DFT results

* Na2SnCd2Te4 (C2/m): PET-OMat-S (machine-learned potential) volume 33.2 Å³/atom
* AlAsO4 (Cmcm): PBEsol (remark: doubtful) hole mass (harmonic mean over directions) 2.594 m_e
* Fe7Ge3 (C2/m): r²SCAN elastic constant (C11) 217 GPa, elastic constant (C12) 136 GPa, elastic constant (C13) 84.6 GPa, elastic constant (C22) 173 GPa, elastic constant (C23) 126 GPa, elastic constant (C33) 196 GPa
* Cu2Pt3Rh2 (R3m): PET-OMat-S (machine-learned potential) formation energy -0.01 eV/atom
* KTlCuBr6 (P1): r2SCAN+rVV10 distance to the next valence band of its spin 0.12 eV
* Fe2Y2Si2C(2 0 -1) surface (C2/m), terminated by Si over Fe: r²SCAN tensile surface stress averaged over directions 0.3 N/m
* zincblende Ge0.5Si0.5, N_{Ge}, growth conditions giving the lowest defect formation energy: r2SCAN with HSE06 band edges formation energy with Fermi level in mid gap 3.97 eV
* Cu4PtAl (F-43m): PBEsol lowest optical phonon at the zone centre (negative if imaginary) 25.38 cm⁻¹
* SnZnCu2Se4 (I-42m), Sn_{Zn}: r2SCAN with HSE06 band edges (remark: further charges may be stable) unpaired electrons (charge +2) 0.00, unpaired electrons (charge +1) 1
* V3Nb2Si (R-3m): r²SCAN mean Bader basin volume (Nb) 16.4 Å³, mean Bader basin volume (V) 12.5 Å³, mean Bader basin volume (Si) 17.7 Å³
* chalcopyrite InAuTe2: HSE06 (remark: without spin-orbit coupling) calculated band gap 0.05 eV
* ZrPbO3 (P21/c), temperature: 300 K: r²SCAN lattice thermal conductivity (a) 2.4 W/(m K), lattice thermal conductivity (b) 3.2 W/(m K), lattice thermal conductivity (c) 2.8 W/(m K) [observed: ZrPbO3 (Pbam): thermal conductivity 0.0136 W/(cm K), or 1.36 W/(m K) (ceramic, 345.2 K, 74.5% dense, measured in vacuum)]